With r2SCAN, we obtain for Nb4FeC2 [Cmcm] a unit-cell volume of 379.1 Å³ and a number of atoms in the cell of 28. Calculations on CrTe5 [P2/m] with r2SCAN+rVV10 yield a unit-cell volume of 175.1 Å³ and a number of formula units Z of 1. With r2SCAN, we obtain for rhombohedral Ga1 In3 Rh3 [No. 166] a conventional cell volume (hexagonal axes, 21 atoms) of 370.2 Å³. Calculations on trigonal Al1 Ga1 O12 Sc2 W2 [No. 147] with PBEsol yield a conventional cell volume of 190.0 Å³ and a number of formula units Z of 1. With r2SCAN+U, we obtain for rhombohedral Co1 La1 O3 [No. 167] a volume of the conventional unit cell (hexagonal axes, Z = 6) of 347.4 Å³. Calculations on rhombohedral Co1 Fe2 Hf1 O6 [No. 146] with r2SCAN+U yield a unit cell volume (hexagonal axes) of 325.2 Å³, a number of atoms in the cell of 30 and a volume per atom of 10.84 Å³. Calculations on trigonal K1 Li2 P2 Th1 [No. 164] with r2SCAN yield a unit cell volume (12 atoms) of 327.2 Å³. With r2SCAN, we obtain for cubic Co4 Ge1 Si7 [No. 215] a conventional cell volume of 152.9 Å³, a number of atoms in the cell of 12 and a volume per atom of 12.74 Å³.